Co4Ge [No. 15]
functional: hybrid DFT (HSE06)
remark: another spin order may be lower
magnetic moment: 6.75 μB per formula unit

In2Se2S [No. 160]
functional: rev-vdW-DF2
net moment per formula unit: 0.00 μB

SnWO5 [No. 52]
functional: r²SCAN+rVV10
net magnetic moment per f.u.: 0.00 μ_B

La8Ru2In [No. 12]
functional: DFT (r2SCAN)
magnetic moment: 0.00 μB/formula unit

Sc18Mo2TeO36 [No. 147]
functional: r²SCANh
magnetic moment: 0.00 μB/formula unit

TiMoMn4 [No. 216]
functional: DFT (r2SCAN)
total magnetic moment per formula unit: 0.00 μB

CaVO3F [No. 54]
functional: DFT (r2SCAN)
net magnetic moment per f.u.: 0.00 μ_B

VZn3 [No. 63]
functional: DFT (PBEsol)
remark: another spin order may be lower
net moment: 0.70 μB/formula unit

MgCrSi4O10 [No. 130]
functional: hybrid DFT (HSE06)
remark: other calculations of this phase find no net moment
net magnetic moment per f.u.: 4.0 μ_B

Cr2GeN [No. 63]
functional: DFT (r2SCAN)
net moment per formula unit: 0.00 μB

La2CoNiO6 [No. 148]
functional: DFT (PBEsol)
magnetic moment per formula unit: 2.08 μB

Co5Ga3 [Cmmm]
functional: DFT (r2SCAN)
magnetic moment: 6.06 μB/formula unit